First-principles data

HSE06 hybrid DFT predicts that beta-manganese(II) tetraborate has a calculated band gap of 6.57 eV. the Bethe-Salpeter equation (on r2SCAN's bands, from G0W0's gap) predicts that monoclinic SrSnGeO5 [C2/c] has a calculated photon energy of the first bright exciton (counted from G0W0's gap) of 5.19 eV. r2SCAN with HSE06 band edges gives an oxygen-site vacancy (VO) in post-perovskite magnesium metagermanate [Cmcm] (site (0, 0.37, 0.56), multiplicity 8, Wyckoff letter f) (remark: further charges may be stable) a transition level above valence band (+2/0) of 2.99 eV, a transition level below conduction band (+2/0) of 1.74 eV, a transition level above valence band (0/-2) of 4.54 eV and a transition level below conduction band (0/-2) of 0.19 eV. r2SCAN+rVV10 predicts that orthorhombic germanium(II) telluride [Pmmn] has a hydrostatic bulk modulus of 32.4 GPa. Experiment gives GeTe (R3m) a bulk modulus of 49.9 GPa. r2SCAN+rVV10 gives the (11-20) surface of rhombohedral strontium silicofluoride [R-3m] a surface energy of 0.45 J/m2. r2SCAN + spin-orbit coupling predicts that n-type carriers in orthorhombic CuPtRhS4 [Imma] (remark: The undoped crystal's own electrons and holes change the coefficient by 10 μV/K or more up to 10¹⁸ per cm³ at 600 K and up to 10¹⁹ at 900 K, and the second set's often at heavier doping and lower temperature too. Those values hang on the gap, and on giving electrons and holes the same relaxation time. r2SCAN usually makes a gap too narrow. HSE06 gives these bands a gap of 1.32 eV) has a Seebeck coefficient at 600 K (doping 1e+18 per cm³) of -545 μV/K, a Seebeck coefficient at 600 K (doping 1e+19 per cm³) of -442 μV/K, a Seebeck coefficient at 600 K (doping 1e+20 per cm³) of -253 μV/K and a Seebeck coefficient at 600 K (doping 1e+21 per cm³) of -103 μV/K. r2SCAN+U+rVV10 gives Rb2TlVCl6 [P21/m] a sizes of spin moments (with spin-orbit coupling, V) of 1.75 μB. HSE06 hybrid DFT gives Ni(i) migration in monoclinic hafnium(IV) oxide (neutral charge state) a migration barrier (within the (1 0 0) plane) of 1.85 eV. PET-OMat-S (machine-learned potential) predicts that TiIrCo2 [P4/mmm] has a lowest optical phonon at the zone centre (negative if imaginary) of 161.8 cm⁻¹. PET-OMat-S (machine-learned potential) gives orthorhombic Nb2CoRu3 [Cmmm] a volume of 14.7 Å³/atom. r2SCAN meta-GGA gives orthorhombic CuRhSnS4 [Imma] a hole mass (along a) of 0.49 m_e, a hole mass (along c) of 1.6 m_e and a hole mass (along b) of 2.4 m_e. r2SCAN meta-GGA predicts that ussingite (Na2AlSi3O8(OH)) has an isochoric specific heat at 298 K of 0.824 J/(g K). r2SCAN + spin-orbit coupling gives n-type carriers in rhombohedral germanium triphosphide [R-3m] (remark: The undoped crystal's own electrons and holes change the coefficient by 10 μV/K or more up to 10²¹ per cm³ at 300 K, up to 10²¹ at 600 K and up to 10²¹ at 900 K, and the second set's often at heavier doping and lower temperature too. Those values, of which some even have their sign reversed, hang on the overlap, and on giving electrons and holes the same relaxation time. r2SCAN can close a real gap. HSE06 gives these bands no gap) a Seebeck coefficient at 300 K (doping 1e+18 per cm³) of 3 μV/K, a Seebeck coefficient at 300 K (doping 1e+19 per cm³) of 3 μV/K, a Seebeck coefficient at 300 K (doping 1e+20 per cm³) of 3 μV/K and a Seebeck coefficient at 300 K (doping 1e+21 per cm³) of 4 μV/K. r2SCAN+U predicts that tetragonal sodium cobalt diphosphate [P4_2/mnm] has an energy above hull of 11 meV/atom and a density of 3.01 g/cm³. r2SCAN+rVV10 gives the (01-12) surface of rhombohedral Cs3Tb2Br9 [R-3c] (remark: 4f levels left out) a surface ionization energy of 7.16 eV. DD-RSH-CAM predicts that F on O's site in Mg5(BO3)3F [Pnma] (site 8d at 0.01 0.14 0.81) has a transition level above valence band (+1/-1) of 6.98 eV and a transition level below conduction band (+1/-1) of 2.87 eV. r2SCAN meta-GGA predicts that tetragonal LaTc2Al2B [P4/mmm] has a width of hyperbolic range of 0.00 eV and a mean interband ε2 from 800 to 2500 nm of 33. r2SCAN meta-GGA predicts that the (011) surface of orthorhombic Mg3TaRh4 [Pmmm] (terminated by half a layer of MgRh over MgRh and TaRh) has a work function of 3.71 eV. HSE06 hybrid DFT gives rhombohedral ordered Sc2Cd0.5Zn0.5Cu [R-3m] (+1.5% biaxial strain in (0001), no Poisson relaxation) a density of states within about 0.2 eV of the Fermi level of 0.579 states/eV per atom, an energy relative to the unstrained cell of 5.249 meV/atom and a mean in-plane stress, positive in tension of 2.809 GPa. HSE06 + spin-orbit coupling gives positive charge carriers (holes) in epsilon-bismuth sesquioxide a Seebeck coefficient at 900 K (doping 1e+18 per cm³) of 728 μV/K, a Seebeck coefficient at 900 K (doping 1e+19 per cm³) of 530 μV/K, a Seebeck coefficient at 900 K (doping 1e+20 per cm³) of 336 μV/K and a Seebeck coefficient at 900 K (doping 1e+21 per cm³) of 164 μV/K. r2SCAN meta-GGA gives orthorhombic Sc6AuC4 [Cmcm] an interband ε2 (0.5 eV) of 14, an interband ε2 (0.75 eV) of 19, an interband ε2 (1 eV) of 23, an interband ε2 (1.25 eV) of 19, an interband ε2 (1.5 eV) of 16 and an interband ε2 (2 eV) of 15. r2SCAN meta-GGA predicts that hexagonal ThMg35B72 [P6/mmm] has an energy of formation of -0.18 eV/atom. r2SCAN and HSE06 predicts that Gd4Hf3O12 [P-1] has a strongest infrared line of 274 cm-1, a strongest infrared line's intensity of 3382 km/mol, a total infrared intensity of 18015 km/mol and a highest polar longitudinal frequency of 710 cm-1. r2SCAN meta-GGA predicts that orthorhombic Nb2Ni2Sn [Cmmm] has a resistivity times mean free path along worst axis of 20.5 ×10⁻¹⁶ Ω m². r2SCAN meta-GGA predicts that monoclinic Zr4Rh3Ge [Pm] has a mean Bader charge (Zr) of 1.58 e, a mean Bader charge (Rh) of -1.66 e and a mean Bader charge (Ge) of -1.34 e. r2SCAN meta-GGA predicts that orthorhombic Sc3CoGe2 [Pnma] has a net moment of 0.04 μB/atom. PBEsol+DMFT at 600 K with a fixed double counting, paramagnetic gives TiCuSi [Pnma] a paramagnet's gap by DMFT of 0.0 eV, a mass enhancement by DMFT of 1.18, an electronic heat capacity coefficient γ by DMFT, per formula unit of 5.1 mJ/(mol K²), a largest instantaneous local moment along one axis by DMFT of 1.65 μB and a paramagnet's largest lasting local moment along one axis by DMFT of 0.19 μB. HSEsol gives AgZn2InTe4 [I-4] a volume of 30.2 Å³/atom. r2SCAN+rVV10 gives a LiBr(100) [Fm-3m]/ThOS(001) [P4/nmm] junction a work of separation of 0.799 J/m², a shortest distance across of 2.41 Å and an interface dipole of -0.827 eV. r2SCAN+rVV10 gives hexagonal KMo3Te3 [P6_3/m] a unscreened plasma energy of free electrons of 1.57 eV, a least unscreened plasma energy over polarisations of 0.14 eV, a lowest plasmon of 0.66 eV, an interband onset of 1.37 eV, a width of clear window above plasmon of 0.70 eV and a sunlight absorbed by an opaque piece of 61 %. r2SCAN meta-GGA predicts that K2SrTiO4 [Pmn21] has a nearest neighbours (Ti–O) of 1.80 Å, a nearest neighbours (Sr–O) of 2.33 Å and a nearest neighbours (K–O) of 2.52 Å. r2SCAN+rVV10 gives tetragonal ordered CdSn0.5Ge0.5As2 [I-4] an energy above hull of 3 meV/atom, a cohesive energy of 2.96 eV/atom, a density of 5.62 g/cm³ and a formation energy with spin-orbit coupling of -0.153 eV/atom.